{"compound": "Ni4MnRe2As4TeO26", "space_group": "P3", "system": "(0001) facet", "method": "HSE06, as a correction to r2SCAN+U+rVV10", "surface ionisation potential at the HSE06 level [eV]": 9.86, "EA (HSE06, most stable surface) [eV]": 6.36}